DFT results

rhombohedral MgZn$_{3}$(CO$_{3}$)$_{4}$ in R$\bar{3}$, rhombohedral was studied in r2SCAN meta-GGA, where its electron effective mass m* equals 0.80 m0.
Within r2SCAN with HSE06 band edges, F on S's site in SrGaAlS4 in P4/nbm (in the growth that favours it most) is found to have an E$_{f}$(q = +1, E$_{F}$ = E$_{VBM}$) of -1.08 eV, an E$_{f}$(q = 0, E$_{F}$ = E$_{VBM}$) of 1.72 eV and an E$_{f}$(q = -1, E$_{F}$ = E$_{VBM}$) of 4.61 eV.
Within r2SCAN meta-GGA, hexagonal CaCuAs in P6$_{3}$/mmc, hexagonal (at 300 K) is found to have a lattice contribution to the thermal conductivity of 5.5 W/mK, a lattice thermal conductivity κ$_{l}$ in the absence of isotopic disorder of 5.6 W/mK, a lattice thermal conductivity of a polycrystal with 100 nm grains of 3.9 W/mK, a lattice heat diffusivity of 2.8 mm²/s, an isochoric volumetric heat capacity of 1.99 MJ/(m³ K) and a mode-heat-capacity-weighted average anharmonic linewidth as a percentage of frequency of 1.4.
Within r2SCAN meta-GGA, orthorhombic Fr$_{2}$MgSn in Cmcm, orthorhombic is found to have an occupation n_5s per Sn atom of 1.8, a centroid of the occupied Sn 5s PDOS (E$_{VBM}$ = 0) of -6.32 eV, an occupation n_5p per Sn atom of 4.0 and a centroid of the occupied Sn 5p PDOS (E$_{VBM}$ = 0) of -0.75 eV.
Within r2SCAN+rVV10 shifted to the HSE06 gap, orthorhombic Hg$_{2}$BeTe$_{3}$ in Cmc2$_{1}$, orthorhombic is found to have a refractive index along the a axis at 589 nm of 3.70, a refractive index n along [010] at λ = 589 nm of 3.71 and a RI at 589 nm (along c) of 3.54.
rhombohedral Bi$_{4}$Te$_{3}$Se$_{3}$ in R3m, rhombohedral was studied in r2SCAN+rVV10, where its highest lattice vibrational frequency equals 167 cm^-1, its frequency of the highest longitudinal optical (LO) mode at the Γ point equals 167 cm^-1, its phonon band centre equals 92 cm^-1, its Debye temp. (from avg. phonon frequency) equals 177 K, its width of the largest phonon bandgap equals 0 cm^-1 and its E$_{ZPE}$ equals 17.2 meV atom⁻¹.
P-type conduction in rhombohedral Sr$_{7}$Sn(BO$_{3}$)$_{6}$ in R$\bar{3}$, rhombohedral was studied in r2SCAN + SOC (remark: The holes are so heavy that they may hop rather than move in bands, which the calculation assumes), where its Seebeck coefficient α for a doping density of 1e+18/cm³ at 900 K equals 873 μV/K, its Seebeck coefficient α for a doping density of 1e+19/cm³ at 900 K equals 675 μV/K, its Seebeck coefficient α for a doping density of 1e+20/cm³ at 900 K equals 476 μV/K and its Seebeck coefficient α for a doping density of 1e+21/cm³ at 900 K equals 278 μV/K.
Within r2SCAN+rVV10, CaAl2Si2-type BaMg$_{2}$As$_{2}$ (10$\bar{1}$0) (outermost layer half a plane of Ba, subsurface MgAs) is found to have an isotropic surface stress f (tensile positive) of -0.2 N/m.